Computed values

Compound & Space group & Functional & net spin moment [μB/atom] \\
\hline
Ge$_2$Mn$_{13}$ & P-1 & r2SCAN & 0.0 \\